Simulation summary

BEEF-vdW run on HfS2 [P-3m1], on the lattice of PtS2 (remark: doubtful: it relaxed to a cell whose proportions differ from the given one's by over 8%) finished: C33 = 40.81 GPa, C44 = 10.54 GPa, polycrystalline Poisson's ratio ν (Hill average) = 0.232
HSE06 hybrid DFT run on GaTiO [P4/nmm] finished: C33 = 631.4 GPa, C44 = 46.30 GPa, polycrystalline Poisson's ratio ν (Hill average) = 0.281
HSEsol run on La3As2P [P-3m1, trigonal] finished: C33 = 122.8 GPa, C44 = 62.78 GPa, polycrystalline Poisson's ratio ν (Hill average) = 0.238, aggregate compressional wave velocity VP = 4.901 km/s, polycrystalline transverse sound velocity = 2.874 km/s, Debye temperature derived from elastic moduli = 311.7 K
B3LYP run on scheelite-type barium molybdate [I41/a, tetragonal] finished: C33 = 79.8 GPa, C44 = 26.5 GPa, C66 = 29.2 GPa